Calculated properties

crystal	symmetry	method	remark	result
Al<sub>2</sub>In<sub>4</sub>AsSb<sub>5</sub>	P3m1, trigonal	PET-MAD-S 1.6 (machine-learned potential)	-	volume of the conventional unit cell 383.6 Å³; number of formula units Z 1
Zr5CuPb3	P63/mcm	DFT (r2SCAN)	-	volume of the conventional unit cell (Z = 2) 393.1 Å³
ordered MoSe<sub>1.5</sub>Te<sub>0.5</sub>	Cm, monoclinic	PET-OMat-S+D3(BJ) (machine-learned potential)	-	volume of the conventional unit cell 503.4 Å³; number of atoms in the cell 24
ZnMnGe	P4/nmm, tetragonal	hybrid DFT (HSE06)	not the ground state	volume of the conventional unit cell (6 atoms) 102.3 Å³; volume per atom 17.05 Å³
wurtzite GaN	P63mc	PET-OMat (a learned potential that was trained on PBE), at its own relaxed structure and not DFT's	-	volume of the conventional unit cell 47.04 Å³; number of atoms in the cell 4
SbAs<sub>3</sub>O<sub>6</sub>	P2<sub>1</sub>2<sub>1</sub>2<sub>1</sub>, orthorhombic	r2SCAN+rVV10	-	volume of the conventional unit cell (Z = 4) 620.0 Å³
NiLu<sub>2</sub>O<sub>5</sub>	C2/m, monoclinic	r2SCAN+U	-	volume of the conventional unit cell 752.0 Å³; number of formula units Z 8
CaAl2O4	Fd-3m	SevenNet-l3i5+D3(BJ) (machine-learned potential)	-	volume of the conventional unit cell 608.1 Å³; number of formula units Z 8
InHf<sub>2</sub>O	P6<sub>3</sub>/mmc, hexagonal	mBEEF	-	volume of the conventional unit cell (Z = 2) 130.2 Å³; volume per atom 16.28 Å³
Cu2ZnSnO4	P4mm	PBE+D3(BJ)	-	volume of the conventional unit cell 109.0 Å³; number of atoms in the cell 8
Ag2MgTe2	P-3m1	r2SCAN+rVV10	-	volume of the conventional unit cell 124.1 Å³; number of formula units Z 1; volume per atom 24.82 Å³
ScBi3As4	Pmn21	r2SCAN+rVV10	-	volume of the conventional unit cell 408.6 Å³; number of formula units Z 2; volume per atom 25.54 Å³
Li3Lu3As4	R-3m	DFT (r2SCAN)	-	volume of the conventional unit cell (hexagonal axes) 575.1 Å³; number of formula units Z 3; volume per atom 19.17 Å³
ordered Cd<sub>0.75</sub>Hg<sub>0.25</sub>S	R-3m, rhombohedral	SevenNet-l3i5 (machine-learned potential)	-	volume of the conventional unit cell (hexagonal axes, 24 atoms) 506.5 Å³
Au2CuSn	P4/mmm	DFT-LDA	-	volume of the conventional unit cell (Z = 1) 66.68 Å³
Ga<sub>8</sub>Co<sub>4</sub>RuFe	P4/mmm, tetragonal	DFT (r2SCAN)	doubtful	volume of the conventional unit cell 188.5 Å³; number of formula units Z 1
CaF<sub>2</sub>	Pnma, orthorhombic	DFT (PBE)	-	volume of the conventional unit cell 155.0 Å³; number of atoms in the cell 12
Zn3Ag5	Amm2	DFT (PBEsol)	-	volume of the conventional unit cell (16 atoms) 249.6 Å³
RhBa<sub>2</sub>	P6<sub>3</sub>mc, hexagonal	BEEF-vdW	-	volume of the conventional unit cell 267.3 Å³; number of atoms in the cell 6
AuAgK<sub>2</sub>Te<sub>2</sub>	C2/m, monoclinic	r2SCAN+D3(BJ)	-	volume of the conventional unit cell (12 atoms) 399.2 Å³; volume per atom 33.26 Å³
Co<sub>3</sub>HoB<sub>2</sub>	P6/mmm, hexagonal	LDA+U	-	volume of the conventional unit cell (Z = 1) 61.14 Å³
In<sub>5</sub>Ge	Cmmm, orthorhombic	DFT (r2SCAN)	-	volume of the conventional unit cell (12 atoms) 305.6 Å³
C<sub>4</sub>O<sub>6</sub>	P2<sub>1</sub>/c, monoclinic	r2SCAN+D3(BJ)	-	volume of the conventional unit cell 222.0 Å³; number of formula units Z 2
ZrPb<sub>2</sub>GeO<sub>6</sub>	Amm2, orthorhombic	r2SCAN+rVV10	-	volume of the conventional unit cell 270.4 Å³; number of formula units Z 2
YFe	R-3m	r2SCAN+rVV10	-	volume of the conventional unit cell (hexagonal axes, 12 atoms) 276.4 Å³; volume per atom 23.03 Å³
ZrS2	P-3m1	optB88-vdW	-	volume of the conventional unit cell 68.30 Å³; number of atoms in the cell 3
3C-SiC	F-43m, cubic	Vashishta (force field)	-	volume of the conventional unit cell 82.78 Å³; number of formula units Z 4
HfZrTi2Si4	Pmmm	PET-OMAD-S (machine-learned potential)	-	volume of the conventional unit cell (8 atoms) 125.7 Å³
Hf<sub>3</sub>InS<sub>6</sub>	P-31m, trigonal	DFT (r2SCAN)	-	volume of the conventional unit cell (10 atoms) 265.7 Å³; volume per atom 26.57 Å³
VReB<sub>2</sub>	Amm2, orthorhombic	PET-OMat-S (machine-learned potential)	-	volume of the conventional unit cell 76.51 Å³; number of atoms in the cell 8; volume per atom 9.564 Å³
delafossite InCuO<sub>2</sub>	R-3m, rhombohedral	DFT (PBEsol)	-	volume of the conventional unit cell (hexagonal axes) 163.8 Å³; number of atoms in the cell 12
BaNaP	P4/nmm, tetragonal	DFT (r2SCAN)	-	volume of the conventional unit cell (6 atoms) 170.3 Å³